Computed values

Crystal, Space group, Theory, Remark, Result
AgS2, Pnnm, r²SCAN, -, volume of the unit cell (Z = 2) 120.9 Å³
GaBNAs, P-6m2, PET-OMat-S+D3(BJ) (machine-learned potential), -, volume of the unit cell 69.55 Å³; number of formula units Z 1
Heusler YAu2In, Fm-3m, PBEsol, -, volume of the unit cell (Z = 4) 325.3 Å³
InGa2Te4, I-42m, PET-OMAD-S (machine-learned potential), doubtful: it relaxed to a cell whose proportions differ from the given one's by over 8%, volume of the unit cell (Z = 2) 450.7 Å³; volume per atom 32.19 Å³
GeSn5N8, Pm, SevenNet-0 (machine-learned potential), -, volume of the unit cell 232.2 Å³; number of formula units Z 1
Hf3VN4, P-6m2, HSE12s, -, volume of the unit cell (Z = 1) 86.36 Å³
Y6Ge5Te, Cmcm, r²SCAN, -, volume of the unit cell (48 atoms) 1145 Å³
MgHfZn2, Cmcm, r²SCAN, -, volume of the unit cell (Z = 40) 2867 Å³
Rb2FeI4, P-1, r²SCAN+U, -, volume of the unit cell 638.5 Å³; number of atoms in the cell 14
Ta3CN2, Amm2, PBEsol, -, volume of the unit cell (Z = 2) 137.5 Å³
Ge3As4, P-43m, WC, -, volume of the unit cell 159.5 Å³; number of formula units Z 1
TiIrCu2, P4/nmm, PBEsol, -, volume of the unit cell 105.6 Å³; number of atoms in the cell 8
Sr2PAt, R-3m, PET-MAD-S 1.6 (machine-learned potential), -, "volume of the unit cell (hexagonal axes, Z = 3) 441.3 Å³"
Ga2Al2B3P7, R3m, r²SCAN, -, volume of the unit cell (hexagonal axes) 694.4 Å³; number of atoms in the cell 42
Fe3Ga4Al3, Im-3m, r²SCAN, -, volume of the unit cell 616.0 Å³; number of atoms in the cell 40
GdCoGa2, Cmmm, MACE-MPA-0 (machine-learned potential), -, volume of the unit cell 294.0 Å³; number of atoms in the cell 16; volume per atom 18.38 Å³